According to GGA-PBEsol, hexagonal Li5Na (P-62m, No. 189) has a mean linear expansion coefficient α at 300 K of 39.93 ppm/°C, a Grüneisen parameter at 300 K of 0.871, an isobaric heat capacity at 300 K of 144.90 J/(mol K) and a third-law entropy at 298.15 K of 182.40 J/(mol K).
According to r²SCAN, Sc3GaO6 (Cmc21) has an isochoric heat capacity CV at T = 50 K of 16 J/(mol K), an isochoric heat capacity CV at T = 100 K of 62 J/(mol K), an isochoric heat capacity CV at T = 200 K of 144 J/(mol K), an isochoric heat capacity CV at T = 298 K of 187 J/(mol K), an isochoric heat capacity CV at T = 600 K of 230 J/(mol K) and an isochoric heat capacity CV at T = 1000 K of 242 J/(mol K).
At the r²SCAN level, Sr2Fe2Si2C (C2/m) shows a convex hull distance ΔE_hull of 106 meV per atom, a cohesive energy of 4.49 eV/atom, a DOS at the Fermi level of 0.52 per eV per atom, an unenhanced Sommerfeld coefficient γ of 8.54 mJ/(mol K²) and a calculated density of 4.48 g cm⁻³.
According to r²SCAN+rVV10, orthorhombic Bi5Y (Cmmm, No. 65) has a convex hull distance ΔE_hull of 146 meV per atom, a cohesive energy of 3.08 eV/atom, a DOS at the Fermi level of 0.63 per eV per atom, an unenhanced Sommerfeld coefficient γ of 8.94 mJ/(mol K²), a calculated density of 10.3 g cm⁻³ and a formation energy E_f calculated with spin–orbit coupling (SOC) of -0.244 eV/atom.
According to PBEsol+DMFT, rhombohedral Al4CoPt2 (R-3m, No. 166) has a γel of 2.828 mJ/(mol K²).
At the r²SCAN level, rhombohedral FeGa (R-3m, No. 166) shows a vibrational entropy S_vib at T = 50 K of 5.2 J/(mol K), a vibrational entropy S_vib at T = 100 K of 19.6 J/(mol K), a vibrational entropy S_vib at T = 200 K of 45.8 J/(mol K), a vibrational entropy S_vib at T = 298 K of 63.8 J/(mol K), a vibrational entropy S_vib at T = 600 K of 97.4 J/(mol K) and a vibrational entropy S_vib at T = 1000 K of 122.6 J/(mol K).
At the r²SCAN+U level, quadruple perovskite Cu3Fe4O12Tm (Im-3, No. 204) shows a vibrational entropy S_vib at T = 50 K of 28 J/(mol K), a vibrational entropy S_vib at T = 100 K of 90 J/(mol K), a vibrational entropy S_vib at T = 200 K of 242 J/(mol K), a vibrational entropy S_vib at T = 298 K of 376 J/(mol K), a vibrational entropy S_vib at T = 600 K of 676 J/(mol K) and a vibrational entropy S_vib at T = 1000 K of 920 J/(mol K).
At the r²SCAN level, LaCr4Se8 (R-3m) shows an isochoric heat capacity CV at T = 50 K of 105 J/(mol K), an isochoric heat capacity CV at T = 100 K of 216 J/(mol K), an isochoric heat capacity CV at T = 200 K of 289 J/(mol K), an isochoric heat capacity CV at T = 298 K of 307 J/(mol K), an isochoric heat capacity CV at T = 600 K of 320 J/(mol K) and an isochoric heat capacity CV at T = 1000 K of 322 J/(mol K).